Simulation summary

Calculations on a (0 0 1)-oriented Magnéli phase V6O11 surface (outermost layer O, subsurface O and 2 V) with r2SCAN meta-GGA yield an azimuthally averaged tensile surface stress of -0.1 N/m.
With r2SCAN meta-GGA, we obtain for a (1 0 1)-oriented MnCo4Ge6 surface (I-42m) (outermost layer half a layer of Ge, subsurface Ge and Co) an azimuthally averaged tensile surface stress of -0.3 N/m.